Calculated properties

At the r2SCAN+rVV10 level, MgSnI4 [P-31m] shows a volume of the unit cell of 677.0 Å³ and a number of formula units Z of 3.

At the PBEsol level, CsRbV2P4 [F-43m] shows a unit cell volume of 1018 Å³ and a number of formula units Z of 4.

At the PBEsol level, AuSb2 [Fm-3m] shows a volume of the unit cell of 310.8 Å³, a number of atoms in the cell of 12 and a volume per atom of 25.90 Å³.

At the r²SCAN level, titanium(IV) oxide(B) [C2/m] shows a unit-cell volume (24 atoms) of 286.8 Å³.

At the r²SCAN level, Sr2CaSnTe4 [P2/m] shows a conventional cell volume of 282.3 Å³ and a number of atoms in the cell of 8.

At the MACE-MPA-0 (machine-learned potential) level, ordered CdS0.5Te0.5 [P4/mmm] shows a unit-cell volume (4 atoms) of 100.3 Å³.

At the r²SCAN level, CaSr2PdO5 [Immm] shows a volume of the unit cell (18 atoms) of 259.9 Å³.

At the r²SCAN level, ZrCoCu [Cmcm] shows a unit cell volume of 173.5 Å³, a number of atoms in the cell of 12 and a volume per atom of 14.46 Å³.

According to PBEsol, MgLu2Al [Fm-3m] has a unit cell volume of 358.1 Å³, a number of atoms in the cell of 16 and a volume per atom of 22.38 Å³.

According to PET-MAD-S 1.6 (machine-learned potential), MgHfPt2Sb2 [I-42d] has a conventional cell volume (24 atoms) of 511.3 Å³.

At the r²SCAN level, B4NPAs2 [P-4m2] shows a cell volume (8 atoms) of 88.83 Å³.

According to optB88-vdW, Hg3TeS2 [C2] has a volume of the conventional unit cell (Z = 4) of 672.8 Å³.

According to PBEsol, Li2CdGeS2Te2 [Fmm2] has a conventional cell volume of 801.5 Å³ and a number of atoms in the cell of 32.

According to r2SCAN+rVV10, Co3NiGe4 [C2/m] has a unit cell volume of 206.3 Å³ and a number of atoms in the cell of 16.

According to PET-MAD-S 1.6 (machine-learned potential), FrLuSe2 [R-3m] has a conventional cell volume (hexagonal axes) of 391.4 Å³ and a number of formula units Z of 3.

According to PBEsol, MgZnO2 [P-4m2] has a volume of the unit cell of 47.29 Å³ and a number of formula units Z of 1.

According to r2SCAN+U, LaCoAlCmO6 [P21] has a cell volume of 216.6 Å³ and a number of atoms in the cell of 20.

According to r²SCAN, SrAu3Ga [P4/nmm] has a unit cell volume of 222.8 Å³ and a number of atoms in the cell of 10.

According to MACE-MPA-0+D3(BJ) (machine-learned potential), YLuIn2O6 [I-42m] has a unit cell volume (20 atoms) of 264.8 Å³.

According to r²SCAN, AuSn [Pnma] has a volume of the conventional unit cell of 176.0 Å³ and a number of formula units Z of 4.

At the r2SCAN+rVV10 level, Na2LaZn2P3 [I4/mmm] shows a unit cell volume of 334.2 Å³ and a number of atoms in the cell of 16.

At the r²SCAN level, YPtAl [P21/m] shows a unit cell volume of 354.2 Å³ and a number of atoms in the cell of 18.

According to r2SCAN+rVV10, PbInNpCl6 [P-31c] has a volume of the unit cell of 594.9 Å³ and a number of atoms in the cell of 18.

According to PET-OMat-S (machine-learned potential), CuNiRh4S8 [F-43m] has a unit-cell volume (56 atoms) of 938.6 Å³ and a volume per atom of 16.76 Å³.